Measured properties

Researchers measured AuZr3 (A15, Pm-3n, 8 atoms per cell) and found that its volume of the conventional unit cell is 164.7 Å³, or 20.59 Å³ per atom.